[r²SCAN+rVV10 shifted to the HSE06 gap] Ba2CdO2Br2 (No. 12): RI at 589 nm (vibration direction 49° from a) = 1.93, index of refraction along b at a wavelength of 589 nm = 1.95, index of refraction at 589 nm for light polarized 17° from the c-axis = 1.95
[r²SCAN+rVV10] Rb2YPuSe4 (No. 10): N_v at 300 K = 1.4e+19 per cm³, VB1–VB2 splitting in the spin channel of the VBM = 0.21 eV, depth of the opposite-spin valence-band top below the VBM = 1.22 eV
[r²SCAN with spin–orbit coupling] mullite-type Bi2Al4O9, mobile holes (h⁺): Seebeck coefficient α for a doping density of 1e+18/cm³ at 300 K = 632 uV/K, Seebeck coefficient α for a doping density of 1e+19/cm³ at 300 K = 434 uV/K, Seebeck coefficient α for a doping density of 1e+20/cm³ at 300 K = 244 uV/K, Seebeck coefficient α for a doping density of 1e+21/cm³ at 300 K = 103 uV/K
[r2SCAN] Cs4(O2)6Cl (No. 204): electron DOS effective mass = 2.8 m₀, effective density of states in the conduction band at 300 K = 1.2e+20 per cm³, energy separation to the next conduction band of the same spin = 0.01 eV, opposite-spin CB edge relative to the overall CB minimum = 0.63 eV, m_h = 2.5 m₀, m_dh* = 2.8 m₀
[r2SCAN] Sr2PtAs2 (No. 12): mass density = 6.68 g/cm³, decomposition energy (negative if stable) = 46 meV atom⁻¹, atomization energy per atom = 4.17 eV/atom, density of states at the Fermi level = 0.34 per eV per atom
[r2SCAN] Gd7YO12 (No. 24): per-atom electron population of the occupied Gd(5d) states = 1.2, DOS-weighted average of E − E_VBM over occupied Gd 5d states = -2.11 eV, per-atom electron population of the occupied Gd(4f) states = 7.1, DOS-weighted average of E − E_VBM over occupied Gd 4f states = -1.96 eV, per-atom electron population of the occupied Y(4d) states = 1.2, DOS-weighted average of E − E_VBM over occupied Y 4d states = -2.07 eV
[r²SCAN+rVV10] Ga4SnO8 (C2/m), (20-1) surface: surface electron affinity (semilocal DFT) = 6.09 eV, surface ionisation potential from a semi-local functional = 9.01 eV
[r²SCAN shifted to the HSE06 gap] alpha-cristobalite AlPO4: lowest photon energy with direct absorption coefficient α_dir ≥ 1 μm⁻¹ = 9.03 eV, calculated absorption onset energy minus bandgap = 1.57 eV, lowest photon energy with direct absorption coefficient α_dir ≥ 10 μm⁻¹ = 9.56 eV, linear absorption coefficient (direct transitions, 589 nm) = 0.00 per μm, ideal solar cell efficiency for a 0.5 μm thick absorber with direct absorption only = 0.0 %
[r2SCAN] Al2GeS (No. 122), neutral Ge monovacancy (V_Ge), under germanium-rich conditions: defect formation energy = 2.44 eV
[r²SCAN+rVV10 with HSE06 band edges] Rb4Th2(P2Se6)3 (P-1), I on Se's site, site 2i at 0.27 0.03 0.98 (remark: further charges may be stable): transition level (+/-) above E_v = 1.22 eV, transition level (+/-) below E_c = 1.11 eV
[r2SCAN] Mg2B2O5 (No. 2): calculated E_gap = 6.04 eV
[r2SCAN] Mg2In5Ga (Cmcm): formation energy per atom = -0.04 eV/atom
[r²SCAN with HSE06 band edges] MgZn2N2 (No. 164), Li substitutional on Mg (Li_Mg): acceptor level (0/-) above E_v = 0.01 eV, acceptor level (0/-) below E_c = 1.44 eV
[r²SCAN+SOC] Ta3InB (No. 221): volume per atom = 16.9 Å³/atom
[PBEsol+SOC] CrCo2In Heusler alloy, lattice parameters set to TiCo2In values: DOS near E_F (about ±0.2 eV) = 1.286 states/eV per atom, maximum local spin moment = 1.952 μ_B, largest orbital moment magnitude on any atom = 0.016 μ_B
[PBEsol] ZrCu2Ga(110) (No. 225), 6.5 Å thick film: DOS near E_F (about ±0.2 eV) = 0.610 states/eV per atom